formula	space group	method	result
ThTe2	No. 62	r²SCAN+D4	unit-cell volume (12 atoms) 379.6 Å³
ScSbO4	No. 14	r²SCAN+rVV10	volume of the unit cell (12 atoms) 140.9 Å³
LaTiGaGe2	No. 119	PET-OMat-S (machine-learned potential)	conventional cell volume (10 atoms) 206.6 Å³
Sr5CaRu3H18	No. 44	DFT (r2SCAN)	volume of the unit cell (54 atoms) 639.9 Å³; volume per atom 11.85 Å³
SrMg2O3	No. 59	DFT (r2SCAN)	cell volume V 144.0 Å³; number of atoms in the cell 12; volume per atom 12.00 Å³
Sc2Ni2SnTe	No. 160	PET-OMat-S (machine-learned potential)	cell volume V (hexagonal axes) 345.9 Å³; number of formula units Z 3
SrBaRhO4	No. 107	PET-OMat-S (machine-learned potential)	cell volume (Z = 2) 209.0 Å³
RhPdAl2	Fm-3m	DFT-PBEsol	unit cell volume 218.1 Å³; number of formula units Z 4
AlGa2N3	No. 164	DFT-PBE	volume of the conventional unit cell (Z = 1) 55.85 Å³; volume per atom 9.309 Å³
HfTaNi2Ge4	No. 99	hybrid DFT (HSE06)	volume of the conventional unit cell (Z = 1) 121.9 Å³; volume per atom 15.24 Å³
LiHg2Br5	No. 1	r²SCAN+rVV10	cell volume V 232.7 Å³; number of atoms in the cell 8
LiPF6	No. 225	hybrid DFT (HSE06)	volume of the conventional unit cell 390.9 Å³; number of formula units Z 4